Ag2GaBSe4 in I-4 was studied in r²SCAN, where its n$_o$ equals 2.844 and its index of refraction for c-polarized light equals 2.777.
Within r²SCAN with spin–orbit coupling, electron carriers in B$_{12}$BrH$_{12}$K$_3$ in R$\bar{3}$m is found to have a peak thermoelectric power factor per relaxation time at 600 K for a thermopower magnitude of 100 μV/K or more of 7.6 ×10¹⁰ W/(m K² s) and a peak thermoelectric power factor per relaxation time at 900 K for a thermopower magnitude of 100 μV/K or more of 16 ×10¹⁰ W/(m K² s).